DFT results

We ran r2SCAN+U on tetragonal plutonium(III) oxyfluoride (space group P4/nmm) and found that its unit cell volume (6 atoms) is 91.02 Å³.
When YZn2Ga6 (space group P6/mmm) is calculated with r²SCAN, the conventional cell volume is 165.6 Å³ and the number of atoms in the cell is 9.
We ran r²SCAN on Cd3Zr2O7 (space group Cmc21) and found that its cell volume V is 628.3 Å³ and its number of formula units Z is 4.
We ran r2SCAN+U+rVV10 on monoclinic WTcCl6 (space group C2) and found that its unit cell volume is 369.9 Å³ and its number of formula units Z is 2.
When monoclinic EuSiN2 (space group P21/c) is calculated with PBE, the volume of the unit cell is 219.5 Å³ and the number of atoms in the cell is 16.
When ximengite (bismuth orthophosphate) is calculated with r2SCAN+rVV10, the unit cell volume is 270.7 Å³ and the number of atoms in the cell is 18.
When orthorhombic FeCrO3 (space group Cmc21) is calculated with r2SCAN+U, the volume of the conventional unit cell is 418.8 Å³, the number of formula units Z is 8 and the volume per atom is 10.47 Å³.
We ran PET-MAD-S 1.6 (machine-learned potential) on AlB2-type MgB2 (space group P6/mmm) and found that its volume of the conventional unit cell (3 atoms) is 28.13 Å³.